Task: estimate the r²SCAN+rVV10 result for NiSO4 (Cmcm) (remark: in its own antiferromagnetic order).
Answer: total spin moment per formula unit 0.00 μB

Q: What does r²SCAN give for CoPd6Si (P4/mmm)?
A: The total spin moment per formula unit is 0.00 μB.